DFT results

Calculations on Mg5Ag4Ga4 (space group I4/m) with r²SCAN yield a ΔE<sub>f</sub> of -0.1 eV per atom.